Simulation summary

crystal  space group  case  method  c-axis phonon thermal conductivity κph at T = 300 K (Boltzmann transport equation, r²SCAN meta-GGA) [W/(m·K)]
Sc2OSe2  Pnma  temperature: 300  r²SCAN  3.24
Sr2AlNbO6  Fm-3m  temperature: 300  r²SCAN  8.83